Calculated properties

K4P3 (No. 63) by PBE+D3(BJ) -> unit cell volume (Z = 4) 804.7 Å³, volume per atom 28.74 Å³
ZrGeTe3 (Pnma) by r²SCAN+D4 -> cell volume V 646.8 Å³, number of atoms in the cell 20, volume per atom 32.34 Å³
C2CuNa (No. 123) by r²SCAN+SOC -> unit cell volume (4 atoms) 68.18 Å³
AlLaMgPd2 (No. 129) by r²SCAN+rVV10 -> volume of the conventional unit cell (10 atoms) 204.9 Å³
Al3InSb4 (No. 8) by PBEsol -> volume of the unit cell 486.7 Å³, number of formula units Z 2
antiperovskite Ca3GeN by PBE -> unit cell volume 111.8 Å³, number of atoms in the cell 5, volume per atom 22.36 Å³
AlSn3 (No. 123) by PBEsol -> unit cell volume 95.55 Å³, number of atoms in the cell 4
B3ScAl2N6 (P31m) by PET-MAD-S 1.6 (machine-learned potential) -> volume of the unit cell 105.8 Å³, number of atoms in the cell 12
Li4Ni3Sn(PO4)4 (Pm) by r²SCAN+U -> cell volume V (Z = 1) 300.7 Å³
rocksalt NSc (No. 225) by rev-vdW-DF2 -> cell volume (8 atoms) 90.87 Å³
CsLi4O8Rb3Si2 (No. 1) by r²SCAN -> conventional cell volume 261.9 Å³, number of formula units Z 1
Cu3Au-type InNi3 by PBEsol -> conventional cell volume 49.95 Å³, number of formula units Z 1, volume per atom 12.49 Å³